Formula & Space group & System & Method & Result \\
\hline
As1 Ba4 N1 & P2/m, no. 10 & - & r2SCAN+rVV10 & number of interstitial electrons per formula unit 0.29 \\
Bi4 Ga5 In2 P3 & R3m, no. 160 & - & PET-OMat-S (machine-learned potential) & C44 21.14 GPa; Poisson's ratio νH in the Hill approximation 0.273; polycrystalline longitudinal sound velocity 3.476 km s⁻¹; isotropic aggregate VS 1.942 km s⁻¹; Debye temperature from elastic constants 208.2 K \\
BeGeN2 & P-4m2 & (100) surface & r2SCAN+rVV10 & E_surf 2.84 J/m2 \\
Cr3 Mg2 O8 & P-1, no. 2 & - & r2SCAN+U & electron effective mass me* at 8° to [01−1] 2.0 m_e; electron effective mass me* at 7° to [011] 7.8 m_e; electron effective mass m* along a direction tilted 6° from the reciprocal axis a* 17 m_e \\
full-Heusler Co2FeAl & - & Cu incorporated on the Co sublattice, 1 in 16 & PBEsol+DMFT & largest screened d-shell local moment in the paramagnetic phase 2.551 Bohr magnetons; maximum equal-time d-shell moment 2.765 Bohr magnetons \\
Se1 Si1 Ta2 Te1 & P3m1, no. 156 & - & RPA@r2SCAN & formation enthalpy -0.44 eV atom⁻¹ \\
V3Cr3Si2 & R32 & - & r2SCAN meta-GGA & V 3d partial density of states at the Fermi level per eV per V atom 0.43; Cr 3d partial density of states at the Fermi level per eV per Cr atom 0.61; Si 3p partial density of states at the Fermi level per eV per Si atom 0.062 \\
BaV3O8 & P-1 & - & r2SCAN+U & rms displacement of Ba along the a axis at 298 K 0.112 Å; root-mean-square displacement of barium atoms along b at 298 K 0.113 Å; root-mean-square displacement of barium along the c axis at 298 K 0.136 Å; rms displacement of V along the a axis at 298 K 0.077 Å; root-mean-square displacement of vanadium atoms along b at 298 K 0.077 Å \\